## monolayer GaSe on 1T-TaSe2
r²SCAN+rVV10 with HSE06 band edges results
remark: this method failed a lab check: a barrier's change between two contacts, against spectra
electron barrier: 1.584 eV
hole barrier: 1.404 eV

## film of Hf2Si on Si (100), with Zr segregated at the interface
r²SCAN with HSE06 band edges results
remark: this method failed its lab check
electron barrier: 0.24 eV
hole barrier: 0.88 eV

## film of V3Si on Ga2AsP (110)
r²SCAN with HSE06 band edges results
remark: this method failed a lab check: a barrier's change between two contacts on one III–V crystal; this method failed a lab check: a barrier's change between two nitrides or other such compounds on Si or Ge
electron barrier: 1.08 eV
hole barrier: 0.72 eV

## amorphous Sn0.7Hf0.3O2 on GaN
r²SCAN with hybrid band edges results
remark: a learned potential made the glass; this method failed a lab check: barrier for electrons
electron barrier: -0.439 eV

## Ti3AlC (110) [Pm-3m]/SiO2 (01-11) [P3221]
r²SCAN+rVV10 with HSE06 band edges results
remark: this method failed a lab check: a barrier's change between two metals on one substrate
electron barrier: 2.45 eV
hole barrier: 5.42 eV

## YSi2 (10-11) [P6/mmm]/Zn2V2O7 (110) [C2/m]
r²SCAN+rVV10 with HSE06 band edges results
remark: this method failed a lab check: a barrier's change between two metals on one substrate
electron barrier: 0.356 eV
hole barrier: 3.10 eV

## film of Gd on Ga2AsSb (001)
r²SCAN with HSE06 band edges results
remark: this method failed a lab check: a barrier's change between two contacts on one III–V crystal; this method failed a lab check: a barrier's change between two nitrides or other such compounds on Si or Ge; 4f levels left out
electron barrier: -0.131 eV
hole barrier: 0.543 eV

## film of Zr on ZnTe (001)
r²SCAN with HSE06 band edges results
remark: this method failed a lab check: a barrier's change between two contacts on one III–V crystal; this method failed a lab check: a barrier's change between two nitrides or other such compounds on Si or Ge
electron barrier: 1.07 eV
hole barrier: 0.89 eV

## Pmmn CuTe(001) on P63mc GaN(10-10)
r²SCAN+rVV10 with HSE06 band edges results
remark: this method failed a lab check: a barrier's change between two metals on one substrate
electron barrier: 1.91 eV
hole barrier: 1.29 eV

## TiTc (110) [Pm-3m]/CaS (100) [Fm-3m]
r²SCAN+rVV10 with HSE06 band edges results
remark: this method failed a lab check: a barrier's change between two metals on one substrate
electron barrier: 0.347 eV
hole barrier: 3.05 eV

## P4/mmm TaRu(111) on Pnma BaCu2S2(100)
r²SCAN+rVV10 with HSE06 band edges results
remark: this method failed a lab check: a barrier's change between two metals on one substrate
electron barrier: 0.786 eV
hole barrier: 1.25 eV

## Ta2Te3 (20-1) [C2/m]/MgH2 (101) [P42/mnm]
r²SCAN+rVV10 with HSE06 band edges results
remark: this method failed a lab check: a barrier's change between two metals on one substrate
electron barrier: 3.04 eV
hole barrier: 1.84 eV